We ran HSE06+SOC on holes in Rb2LiAlBi2 (Ibam) and found that its highest power factor normalised by the relaxation time at 300 K is 5.7 ×10¹⁰ W/(m K² s), its highest power factor normalised by the relaxation time at 600 K is 9.6 ×10¹⁰ W/(m K² s) and its highest power factor normalised by the relaxation time at 900 K is 13 ×10¹⁰ W/(m K² s).